Computed values

[DFT-PBEsol] tetragonal DyAgSb2 (P4/nmm, No. 129): spin polarization near the Fermi level = -83.64 %, largest on-site spin moment = 4.689 μ_B
[AMSET without the carriers' screening of phonons (r2SCAN's bands fitted to HSE06's, with spin-orbit coupling)] tetragonal MgIn2GeN4 (I-42m, No. 121): fraction of hole scattering due to polar phonons in the pure crystal at 300 K = 69 %, p-type power factor anisotropy at 300 K (AMSET, best-axis peak over worst-axis value at the same doping) = 1.1, AMSET best-axis power factor S²σ at optimal hole doping at 300 K = 8.8 μW/(cm K²), AMSET electrical conductivity at 300 K for a hole concentration of 10¹⁹ cm⁻³ = 42 S/cm, hole mobility at p = 10¹⁹ cm⁻³ and 300 K (AMSET) = 26 cm²/(V s)
[DFT-r2SCAN] monoclinic In5Ga4Sn2 (C2/m, No. 12): intensity reflection coefficient at 450 nm = 84 %, intensity reflection coefficient at 550 nm = 84 %, intensity reflection coefficient at 633 nm = 84 %, intensity reflection coefficient at 650 nm = 84 %
[DFT-r2SCAN] tetragonal cerium dicarbide, without spin polarization: formation energy from the elements = -0.28 eV/atom [expt.: CeC2 (I4/mmm): formation enthalpy = -97.069 kJ/mol, or -0.33535 eV/atom (298 K)]
[r2SCAN+rVV10+SOC] monoclinic Rb2NaTlI4 (P2/m, No. 10): formation energy from the elements = -1.55 eV/atom
[r2SCAN+U] triclinic Ag3Mn(PO4)2 (P-1, No. 2): C11 = 151 GPa, C12 = 74.2 GPa, C13 = 83.1 GPa, C22 = 126 GPa, C23 = 75.7 GPa, C33 = 123 GPa
[DFT-HSE06] rhombohedral GaSiTe (R-3m, No. 166): electronic part of the relative permittivity (ε_el) = 8.97, real part of the refractive index = 2.99, optical birefringence = 0.378, reflectance in the transparent region below the gap = 0.249, α_el = 13.8 Å³ per formula unit
[r2SCAN with HSE06 band edges] trigonal Mg2SeS (P3m1, No. 156), point defect Cl_S, growth conditions giving the lowest defect formation energy (remark: further charges may be stable): formation energy at the VBM for charge state +1 = -2.14 eV, formation energy at the VBM for charge state -1 = 5.72 eV